Computed values

Compound; Space group; Functional; Remark; Result
SnCdRb2Te4; I-42m, no. 121; PBEsol; -; "unit cell volume 560.6 Å³; number of atoms in the cell 16; volume per atom 35.04 Å³"
CeOS; F-43m, no. 216; r²SCAN; -; "unit cell volume 224.5 Å³; number of atoms in the cell 12; volume per atom 18.71 Å³"
Zn2NBr; Pna2_1, no. 33; HSE06; -; "unit cell volume 293.9 Å³; number of atoms in the cell 16"
FeIrCu2; P4mm; HSE06; not the ground state; unit cell volume (4 atoms) 51.65 Å³
Ni4ScY2La; Pmm2, no. 25; r²SCAN; -; unit cell volume (Z = 1) 158.3 Å³
Ga2Na2SeTe3; C2, no. 5; optPBE-vdW; -; "unit cell volume 525.2 Å³; number of formula units Z 2"
SnZn2SeS2; C2/m; r²SCAN; -; "unit cell volume (24 atoms) 541.9 Å³; volume per atom 22.58 Å³"
FeBaSO; P2_1/m, no. 11; HSE06; -; "unit cell volume 160.0 Å³; number of atoms in the cell 8"
Pd4Nb; I4/m, no. 87; r²SCAN; -; "unit cell volume 152.5 Å³; number of atoms in the cell 10; volume per atom 15.25 Å³"
fluorite-type In2Pt; -; PBE; -; "unit cell volume (Z = 4) 275.5 Å³; volume per atom 22.96 Å³"
CdNaAsO4; I-4, no. 82; SevenNet-l3i5 (machine-learned potential); -; "unit cell volume 241.7 Å³; number of atoms in the cell 14"
Ti4CoNi7; P2/m; r²SCAN; -; unit cell volume (Z = 1) 146.1 Å³
FeSr2O3; Immm, no. 71; PET-OMat-S (machine-learned potential); -; "unit cell volume (12 atoms) 185.1 Å³; volume per atom 15.43 Å³"
Zn2CdMgSe4; Pm, no. 6; RPBE+D3; -; "unit cell volume 201.8 Å³; number of atoms in the cell 8"
PNH3Cl3; P2_1/m, no. 11; r2SCAN+D4; -; unit cell volume (16 atoms) 253.4 Å³
Al3Pt2Pd; P4/mmm, no. 123; OFR2; -; unit cell volume (6 atoms) 85.35 Å³
PtSrH4; P4/mmm, no. 123; r2SCAN+rVV10; -; unit cell volume (Z = 1) 76.08 Å³
Ir2HfSi2; P-3m1, no. 164; r²SCAN; -; "unit cell volume 84.95 Å³; number of formula units Z 1"
NiV8; I4/mmm, no. 139; PBEsol; -; unit cell volume (18 atoms) 227.0 Å³
Hg2CaSr3Ge2; P-4m2, no. 115; HSE06; -; "unit cell volume 232.2 Å³; number of formula units Z 1"
MoS2 (molybdenum disulfide); R-3m, no. 166; optPBE-vdW; -; unit cell volume (hexagonal axes, Z = 3) 167.5 Å³
CsNa2InCl6; R3; HISS; -; "unit cell volume (hexagonal axes) 873.6 Å³; number of atoms in the cell 30"
InLaSe2; Pmn2_1, no. 31; PBEsol; -; "unit cell volume 206.7 Å³; number of formula units Z 2"
BaSbAs; P3m1, no. 156; r²SCAN; -; unit cell volume (3 atoms) 98.36 Å³